First-principles data

We ran revPBE+D3 on LaAgSb2 (#129) and found that its atomic volume is 25.1 Å3/atom.
When La2Pd2Sb (#127) is calculated with r²SCAN, the heat of formation is -1.05 eV atom⁻¹.
When DyTaO4 (#15) is calculated with r²SCAN, the root-mean-square displacement of Dy along one axis at 0 K is 0.029 angstrom, the root-mean-square displacement of Ta along one axis at 0 K is 0.027 angstrom and the root-mean-square displacement of O along one axis at 0 K is 0.054 angstrom.
We ran r2SCAN+rVV10 on F-43m BP(110) on Cmc21 BaMgF4(010) and found that its interfacial work of separation is 0.31 J m⁻², its shortest nearest-neighbor distance across the interface is 1.48 angstrom and its dipole-induced potential shift at the interface is 1.69 eV.
When interstitial Al in delafossite CuAlO2 (R-3m) is calculated with r2SCAN with HSE06 band edges (remark: further charges may be stable), the (+3/+2) thermodynamic transition level above the valence band edge is 0.73 eV, the (+3/+2) thermodynamic transition level below the conduction band edge is 2.75 eV, the (+2/+1) thermodynamic transition level above the valence band edge is 1.69 eV and the (+2/+1) thermodynamic transition level below the conduction band edge is 1.79 eV.
We ran r2SCAN+rVV10 on CsTl2F3 (#26) and found that its electric field gradient V_zz at Cs is -5.53 ×10²¹ V/m², its η_Q(Cs) is 0.86, its magnitude of the Cs quadrupole coupling constant is 0.459 MHz and its highest pure quadrupole resonance frequency of cesium is 0.090 MHz.
When SrMg3SnN4 (#8) is calculated with LDA (remark: doubtful: it includes the strain energy of another functional's geometry), the heat of formation is -0.85 eV atom⁻¹.
We ran r2SCAN shifted to the HSE06 gap on Ho(CO3)(OH) (#19) and found that its a-axis refractive index at 589 nm is 1.77, its refractive index n_b at 589 nm is 1.71 and its refractive index n in the crystallographic c direction at λ = 589 nm is 1.76.
When ScNbV4In2 (#123) (j: 0.5, double counting: fixed, bands: r2scan, kelvin: 600) is calculated with r2SCAN+DMFT at 600 K with J = 0.5 eV and a fixed double counting, paramagnetic, the DMFT gap in the paramagnetic phase is 0.0 eV, the DMFT mass enhancement is 1.48, the γ_DMFT per f.u. is 33.1 mJ/(mol K²), the maximum single-axis long-lived local moment of the paramagnetic phase from DMFT is 0.62 Bohr magnetons and the maximum instantaneous local moment along a single axis (DMFT) is 1.98 Bohr magnetons.
We ran r²SCAN on Sc2MgFe (#123) and found that its average Bader charge of Sc is 1.22 e, its average Bader charge of Mg is -0.12 e and its average Bader charge of Fe is -2.32 e.
When Cd2AsI (P3m1) is calculated with r2SCAN+rVV10 with independent particles and HSE06's gap, the spread in the absorption edge across light polarizations is 1.60 eV, the electronic contribution to the relative permittivity at the independent-particle level is 7.98, the theoretical maximum solar cell efficiency for a film 500 nm thick is 14.8 % and the absorption coefficient at 589 nm is 9.50 per μm.
We ran r²SCAN on YTi2Al5 (#139) and found that its electronic DOS at the Fermi energy is 0.46 per eV per atom.
We ran r²SCAN on Ti2MnPt9 (#123) and found that its magnitude of the Mn quadrupole coupling constant is 7.18 MHz and its highest pure quadrupole resonance frequency of manganese is 2.15 MHz.
When BaNi2Si2 (#139) is calculated with r²SCAN, the absorptive part of the interband relative permittivity at 0.5 eV is 15, the absorptive part of the interband relative permittivity at 0.75 eV is 18, the absorptive part of the interband relative permittivity at 1 eV is 16, the absorptive part of the interband relative permittivity at 1.25 eV is 22, the absorptive part of the interband relative permittivity at 1.5 eV is 21 and the absorptive part of the interband relative permittivity at 2 eV is 7.9.
We ran r2SCAN+rVV10 on a cubic TiN(100)/tetragonal BaTiO3(100) stack (remark: this method failed a lab check: work of separation) and found that its interfacial work of separation is 1.66 J m⁻².
When YZr2N3 (#139) (spin-orbit: if heavy) is calculated with isotropic Eliashberg theory in r2SCAN, the isotropic Eliashberg T_c is 11.6 K.